DFT results

crystal; space group; system; method; remark; result; lab value
2H-silver indium oxide; No. 194; -; r2SCAN + SOC; The undoped crystal's own electrons and holes change the coefficient by 10 μV/K or more up to 10¹⁸ per cm³ at 600 K and up to 10¹⁹ at 900 K, and the second set's often at heavier doping and lower temperature too. Those values, of which some even have their sign reversed, hang on the gap, and on giving electrons and holes the same relaxation time. r2SCAN usually makes a gap too narrow. HSE06 gives these bands a gap of 1.64 eV; "σ_aa/τ at zero doping and T = 600 K 0.012 ×10¹⁸ per Ω m s; σ_aa/τ at zero doping and T = 900 K 0.20 ×10¹⁸ per Ω m s; σ_c/τ (undoped, 600 K) 0.014 ×10¹⁸ per Ω m s; σ_c/τ (undoped, 900 K) 0.24 ×10¹⁸ per Ω m s"; -
monoclinic Ca₂ZnMoO₆; No. 14; conduction electrons; HSE06 + SOC; -; "Seebeck coefficient at 900 K and a carrier concentration of 1e+18 cm⁻³ -829 μV/K; Seebeck coefficient at 900 K and a carrier concentration of 1e+19 cm⁻³ -630 μV/K; Seebeck coefficient at 900 K and a carrier concentration of 1e+20 cm⁻³ -432 μV/K; Seebeck coefficient at 900 K and a carrier concentration of 1e+21 cm⁻³ -239 μV/K"; -
Ta2GaN; P63/mmc; -; r²SCAN; -; density of states at the Fermi level 0.29 per eV per atom; -
SiTe; Cm; -; r²SCAN; -; "NLO coefficient d_powder 677 pm/V; largest second-harmonic generation d coefficient for all-parallel polarisations 1557 pm/V; nonlinear optical Miller delta δ_M 0.839 pm/V"; -
defect chalcopyrite zinc indium selenide; -; -; r2SCAN+rVV10; -; elastic modulus c16 0.4 GPa; -
La2Mn3Cu9As7; P-6; -; r²SCAN; -; "elastic modulus c11 164 GPa; elastic modulus c12 69.5 GPa; elastic modulus c13 64.7 GPa; elastic modulus c33 183 GPa; elastic modulus c44 40.6 GPa"; -
tetragonal AgCuGa₂Se₄; No. 82; p-type transport; r2SCAN + SOC; The undoped crystal's own electrons and holes change the coefficient by 10 μV/K or more up to 10¹⁸ per cm³ at 600 K and up to 10¹⁹ at 900 K, and the second set's often at heavier doping and lower temperature too. Those values, of which some even have their sign reversed, hang on the gap, and on giving electrons and holes the same relaxation time. r2SCAN usually makes a gap too narrow. HSE06 gives these bands a gap of 1.28 eV; "peak thermoelectric power factor per relaxation time at 300 K 10 ×10¹⁰ W/(m K² s); peak thermoelectric power factor per relaxation time at 600 K 32 ×10¹⁰ W/(m K² s); peak thermoelectric power factor per relaxation time at 900 K 49 ×10¹⁰ W/(m K² s)"; -
Cd2Sn2S3Se; Cm; -; SevenNet-l3i5 (machine-learned potential); -; lowest optical phonon frequency at Γ (imaginary shown as negative) 18.94 cm^-1; -
orthorhombic cobalt(II) fluoride (CoF₂); No. 62; -; r2SCAN+U; -; "K/G 1.40; longitudinal wave velocity 3.87 km/s; transverse sound velocity 2.34 km/s; average acoustic velocity 2.59 km/s; θ_D 336 K; minimal lattice thermal conductivity (k_min) 0.91 W/mK"; CoF2 (rutile, P42/mnm): longitudinal speed of sound 5.438 km/s (298 K, isotropic Hill average from single-crystal elastic constants, resonance), transverse speed of sound 2.922 km/s (298 K, isotropic Hill average from single-crystal elastic constants, resonance), Debye temperature 422.5 K (298 K, from elastic constants, from Hill average sound velocities at room temperature, ultrasonic pulse)
BiCoMn2O6; P2/c; -; r2SCAN+U+rVV10; -; average volume per atom 10.6 Å3/atom; -
tetragonal Pd₅InS; No. 123; -; r²SCAN; -; "superconducting Tc (mu* = 0.10) 0.27 K; superconducting Tc (mu* = 0.16) 0.00 K"; -
tetragonal scandium arsenate (ScAsO₄); No. 88; -; r²SCAN; -; "shear elastic modulus 82 GPa; E-modulus 214 GPa"; -